r²SCAN+U predicts that MgMnSe2O8 (I-4m2) has a B/G ratio of 2.42, a longitudinal wave speed cL of 5.83 km/s, a shear-wave speed cs of 3.01 km/s, a Debye sound velocity vD of 3.37 km/s, a characteristic Debye temperature Θ of 440 K and a minimum lattice thermal conductivity of 1.3 W m⁻¹ K⁻¹.
r²SCAN with HSE06 band edges predicts that Li_Ca in calcium indium fluoride (CaInF5) (C2/c) (remark: further charges may be stable) has a zero-phonon transition energy for electron capture by the q = 0 defect of 4.38 eV, a relaxation energy for electron capture in charge state 0 of 2.22 eV, an average phonon energy for electron capture in charge state 0 of 34 meV, a lower bound on the electron–phonon coupling strength (Huang–Rhys S) for electron capture at defect charge 0 of 66.1, a classical electron capture barrier for charge state 0 of 0.52 eV and a free-to-bound emission peak (radiative electron capture, initial q = 0) of 2.16 eV.